Calculated properties

## Rh6PdPt [C2/m]
DFT-r2SCAN results
reflectance (450 nm): 78 %
reflectance (550 nm): 81 %
reflectance (633 nm): 82 %
reflectance (650 nm): 82 %

## K3CeNp2Se6 [C2/m]
r2SCAN+rVV10 results
electron mass (at 6° from the normal to the bc plane): 0.63 m_e
electron mass (at 6° from c): 0.98 m_e
electron mass (along b): 1.1 m_e

## SrCaF4 [R-3m], Li-for-Sr substitution
r2SCAN with HSE06 band edges results
remark: further charges may be stable
emission width at 300 K (electron capture at charge 0): 1.05 eV

## BiRhTeO6 [P-31c]
DFT-r2SCAN results
elastic constant (C11): 279 GPa
elastic constant (C12): 141 GPa
elastic constant (C13): 109 GPa
elastic constant (C33): 170 GPa
elastic constant (C44): 75.7 GPa
elastic constant (C15): 15.1 GPa

## amorphous W-Y-Al-Ta (20 at.% Y, 17 at.% Al and 12 at.% Ta, balance W)
DFT-r2SCAN results
remark: a learned potential made the glass; some cells are partly ordered
Kubo-Greenwood resistivity at 300 K: 190 μΩ cm

## LaInOSe2 [P4/nmm]
DFT-r2SCAN results
density: 6.16 g/cm³

## La2ZnFeO6 [R-3]
r2SCAN+U results
calculated band gap: 0.00 eV

## CaCoGeO4 [Pnma]
r2SCAN+U shifted to the HSE06 gap results
refractive index at 589 nm (along a): 1.79
refractive index at 589 nm (along b): 1.82
refractive index at 589 nm (along c): 1.86